Simulation summary

compound & symmetry & method & result \\
\hline
Rh$_{3}$PtZn$_{4}$ & P4/mmm, no. 123 & r2SCAN & cell volume (Z = 1) 107.8 Å³; volume per atom 13.47 Å³ \\
CsCdP & P63/mmc & r2SCAN+rVV10 & unit cell volume (Z = 2) 191.5 Å³; volume per atom 31.92 Å³ \\